DFT results

Q: What does DFT (r2SCAN) give for CaEuCd2Pb2 (P3m1, trigonal)?
A: The DOS at EF with SOC is 0.14 per eV per atom.

Q: What does DFT (r2SCAN) give for SrCaGa2Sn2 (P63/mmc, hexagonal)?
A: The DOS at EF with SOC is 0.09 per eV per atom.

Task: estimate the DFT (r2SCAN) result for La2Pt4Sn3As (P-4m2, tetragonal).
Answer: DOS at EF with SOC 0.60 per eV per atom

Task: estimate the r2SCAN+rVV10 result for K3AgTe4 (Immm, orthorhombic).
Answer: DOS at EF with SOC 0.30 per eV per atom

Q: What does r2SCAN+rVV10 give for Y6IrCl10 (P-1, triclinic)?
A: The DOS at EF with SOC is 0.12 per eV per atom and the spin-orbit-corrected cohesive energy E_coh is 4.95 eV/atom.

Task: estimate the DFT (r2SCAN) result for Fe3PtN (Pm-3m, cubic).
Answer: DOS at EF with SOC 0.65 per eV per atom and spin-orbit-corrected cohesive energy E_coh 4.96 eV/atom

Q: What does r2SCAN+rVV10 give for SnVTe4 (C2/m, monoclinic)?
A: The DOS at EF with SOC is 0.48 per eV per atom.

Q: What does DFT (r2SCAN) give for Zr5TaC6 (C2/m, monoclinic)?
A: The DOS at EF with SOC is 0.17 per eV per atom and the spin-orbit-corrected cohesive energy E_coh is 7.74 eV/atom.